HSE06+D3(BJ) predicts that hafnium dioxide (space group P-3m1) has a unit cell volume of 40.70 Å³ and a number of formula units Z of 1.
DFT (r2SCAN) gives Zr4PdZn3 (space group P4/mmm) a unit cell volume of 147.1 Å³ and a number of atoms in the cell of 8.
vdW-DF-cx gives niobium diselenide (space group P6_3/mmc) a unit cell volume (Z = 2) of 125.9 Å³.
DFT-PBEsol gives β-tin (space group I4_1/amd) a unit cell volume of 106.7 Å³ and a number of atoms in the cell of 4.
hybrid DFT (HSE06) gives AuAgSn (space group F-43m) a unit cell volume of 269.9 Å³, a number of atoms in the cell of 12 and a volume per atom of 22.49 Å³.
MACE-MPA-0 (machine-learned potential) predicts that ordered RhAsTe0.75Se0.25 (space group R3) has a unit cell volume (hexagonal axes) of 714.2 Å³ and a number of atoms in the cell of 36.
PET-MAD-S 1.6 (machine-learned potential) predicts that InGaSb2 (space group Pmm2) has a unit cell volume of 102.8 Å³, a number of formula units Z of 1 and a volume per atom of 25.70 Å³.
r2SCAN+rVV10 predicts that SrBe2N2 (space group I4/mcm) has a unit cell volume (Z = 4) of 234.8 Å³.
DFT (r2SCAN) predicts that Ca2LaPd (space group Pnma) has a unit cell volume (Z = 4) of 515.4 Å³.
DFT (r2SCAN) predicts that Ga2V5S8 (space group P1) has a unit cell volume (15 atoms) of 268.5 Å³.
r2SCAN+rVV10 predicts that Mo3Co3Al2 (space group R32) has a unit cell volume (hexagonal axes, 24 atoms) of 315.4 Å³.
DFT-PBEsol predicts that Cu2ZrTe3 (space group C2/m) has a unit cell volume of 577.0 Å³ and a number of atoms in the cell of 24.